## CuNpO$_2$(TeO$_3$)$_2$ [P-1, No. 2]
r²SCAN+U+rVV10 results
unit cell volume: 177.2 Å³
number of atoms in the cell: 12

## BaSr$_2$Te$_3$ [P-3m1, No. 164]
r²SCAN-L results
unit cell volume: 235.7 Å³
number of atoms in the cell: 6

## B2Te5 [I4/m]
RPBE results
unit cell volume (14 atoms): 428.7 Å³

## MgCd2ZnO4 [R3m]
MACE-MPA-0 (machine-learned potential) results
unit cell volume (hexagonal axes, 24 atoms): 349.6 Å³
volume per atom: 14.57 Å³

## Pt5Cu [Amm2]
PET-OMat-S (machine-learned potential) results
unit cell volume: 181.9 Å³
number of formula units Z: 2

## palladium disulfide [P-1, No. 2]
r²SCAN+rVV10 results
unit cell volume: 235.4 Å³
number of atoms in the cell: 12

## Ca2Cu6Ge5 [I4/mmm]
DFT (r2SCAN) results
unit cell volume (Z = 2): 432.9 Å³

## Ga$_8$P$_7$Sb [Cm, No. 8]
PET-OMat-S (machine-learned potential) results
unit cell volume: 701.1 Å³
number of atoms in the cell: 32
volume per atom: 21.91 Å³